According to r²SCAN, hexagonal TiCoSi in P-62m has a mean Ti Bader volume of 9.5 Å3, a mean Co Bader volume of 14.4 Å3 and a mean Si Bader volume of 14.6 Å3.
At the r2SCAN+U level, Ra2Cu(OH)6 in P21/c shows a mean Ra Bader volume of 27.1 Å3, a mean Cu Bader volume of 11.2 Å3, a mean O Bader volume of 15.8 Å3 and a mean H Bader volume of 2.2 Å3.
According to r²SCAN, tetragonal Ca2PdGa10 in I4/mmm has a mean Ca Bader volume of 14.8 Å3, a mean Pd Bader volume of 20.1 Å3 and a mean Ga Bader volume of 20.0 Å3.
At the r²SCAN level, orthorhombic Sr3Pd2Sn2 in Pbcm shows a mean Sr Bader volume of 21.2 Å3, a mean Pd Bader volume of 28.3 Å3 and a mean Sn Bader volume of 38.1 Å3.
At the r²SCAN level, Fe2TiAl in P4/mmm shows a mean Fe Bader volume of 17.2 Å3, a mean Ti Bader volume of 10.1 Å3 and a mean Al Bader volume of 7.9 Å3.
According to r²SCAN, orthorhombic BaPtSi2 in Pmmn has a mean Ba Bader volume of 27.8 Å3, a mean Pt Bader volume of 26.9 Å3 and a mean Si Bader volume of 17.8 Å3.
According to r²SCAN, orthorhombic KLaZnS3 in Pnma has a mean K Bader volume of 20.4 Å3, a mean La Bader volume of 21.2 Å3, a mean Zn Bader volume of 13.0 Å3 and a mean S Bader volume of 30.4 Å3.
At the r2SCAN+U level, triclinic Ag2Co3(P2O7)2 in P-1 shows a mean Ag Bader volume of 17.7 Å3, a mean Co Bader volume of 9.8 Å3, a mean P Bader volume of 2.8 Å3 and a mean O Bader volume of 13.4 Å3.
At the r2SCAN+rVV10 level, trigonal LaY2Bi3 in P-3m1 shows a mean La Bader volume of 24.6 Å3, a mean Y Bader volume of 17.7 Å3 and a mean Bi Bader volume of 45.6 Å3.
According to r²SCAN, tetragonal WPt6Cu in P4/mmm has a mean W Bader volume of 12.2 Å3, a mean Pt Bader volume of 16.0 Å3 and a mean Cu Bader volume of 10.4 Å3.
According to r²SCAN, cubic NiAlSn in F-43m has a mean Ni Bader volume of 19.7 Å3, a mean Al Bader volume of 9.0 Å3 and a mean Sn Bader volume of 22.5 Å3.
At the r²SCAN level, monoclinic La2ScCrSe6 in P21/c shows a mean La Bader volume of 21.5 Å3, a mean Sc Bader volume of 10.7 Å3, a mean Cr Bader volume of 10.8 Å3 and a mean Se Bader volume of 30.5 Å3.